Computed values

* tetragonal V₂NiGa (space group P4/mmm, No. 123): r2SCAN V 3d contribution to N(EF) in states per eV per V atom 1.17, Ni 3d contribution to N(EF) in states per eV per Ni atom 0.88, Ga 4s contribution to N(EF) in states per eV per Ga atom 0.015, Ga 4p contribution to N(EF) in states per eV per Ga atom 0.19
* tetragonal Sc₂IrIn₈ (space group P4/mmm, No. 123): r2SCAN Sc 3d contribution to N(EF) in states per eV per Sc atom 0.60, Ir 5d contribution to N(EF) in states per eV per Ir atom 0.37, In 5s contribution to N(EF) in states per eV per In atom 0.078, In 5p contribution to N(EF) in states per eV per In atom 0.21
* orthorhombic Hf₃Ru (space group Immm, No. 71): r2SCAN Hf 5d contribution to N(EF) in states per eV per Hf atom 0.87, Ru 4d contribution to N(EF) in states per eV per Ru atom 0.27
* hexagonal YbNi₂H₆ (space group P6/mmm, No. 191): r2SCAN Yb 5d contribution to N(EF) in states per eV per Yb atom 0.19, Yb 4f contribution to N(EF) in states per eV per Yb atom 3.03, Ni 3d contribution to N(EF) in states per eV per Ni atom 0.36, H 1s contribution to N(EF) in states per eV per H atom 0.035
* NiAgZn6 (space group P4/mmm): r2SCAN Ni 3d contribution to N(EF) in states per eV per Ni atom 0.37, Ag 4d contribution to N(EF) in states per eV per Ag atom 0.029, Zn 3d contribution to N(EF) in states per eV per Zn atom 0.005
* Ti3Ni2Rh (space group P4/mmm): r2SCAN Ti 3d contribution to N(EF) in states per eV per Ti atom 0.99, Ni 3d contribution to N(EF) in states per eV per Ni atom 0.54, Rh 4d contribution to N(EF) in states per eV per Rh atom 0.49
* YBi2IrO8 (space group Cmmm): r2SCAN Y 4d contribution to N(EF) in states per eV per Y atom 0.034, Bi 6s contribution to N(EF) in states per eV per Bi atom 0.21, Bi 6p contribution to N(EF) in states per eV per Bi atom 0.021, Ir 5d contribution to N(EF) in states per eV per Ir atom 0.42, O 2p contribution to N(EF) in states per eV per O atom 0.18
* tetragonal NiRh₄In₅ (space group P4/mmm, No. 123): r2SCAN Ni 3d contribution to N(EF) in states per eV per Ni atom 0.61, Rh 4d contribution to N(EF) in states per eV per Rh atom 0.48, In 5s contribution to N(EF) in states per eV per In atom 0.023, In 5p contribution to N(EF) in states per eV per In atom 0.19
* Sc4Ga2S (space group C2/m): r2SCAN Sc 3d contribution to N(EF) in states per eV per Sc atom 1.04, Ga 4s contribution to N(EF) in states per eV per Ga atom 0.012, Ga 4p contribution to N(EF) in states per eV per Ga atom 0.27, S 3p contribution to N(EF) in states per eV per S atom 0.036
* tetragonal MnRu₂Zn (space group P4/mmm, No. 123): r2SCAN Mn 3d contribution to N(EF) in states per eV per Mn atom 0.21, Ru 4d contribution to N(EF) in states per eV per Ru atom 0.53, Zn 3d contribution to N(EF) in states per eV per Zn atom 0.022
* Sc6CP3 (space group P21/c): r2SCAN Sc 3d contribution to N(EF) in states per eV per Sc atom 0.87, C 2p contribution to N(EF) in states per eV per C atom 0.10, P 3p contribution to N(EF) in states per eV per P atom 0.084
* tetragonal VCo₈ (space group I4/mmm, No. 139): r2SCAN V 3d contribution to N(EF) in states per eV per V atom 0.61, Co 3d contribution to N(EF) in states per eV per Co atom 0.57